{"formula": "RaSrAmSbO6", "sg": "P-1", "xc": "r2SCAN", "other spins edge below the valence band top [eV]": 2.52, "other spins edge above the conduction band bottom [eV]": 1.39}
{"formula": "CaPaBr6", "sg": "C2/m, No. 12", "xc": "r2SCAN+rVV10", "other spins edge below the valence band top [eV]": 2.14, "other spins edge above the conduction band bottom [eV]": 0.48}
{"formula": "Na2CeNpCl8", "sg": "P-1", "xc": "r2SCAN+U", "other spins edge below the valence band top [eV]": 1.99, "other spins edge above the conduction band bottom [eV]": 0.85}
{"formula": "Na5V7O14", "sg": "P1, No. 1", "xc": "r2SCAN+U", "other spins edge below the valence band top [eV]": 2.46, "other spins edge above the conduction band bottom [eV]": 0.80}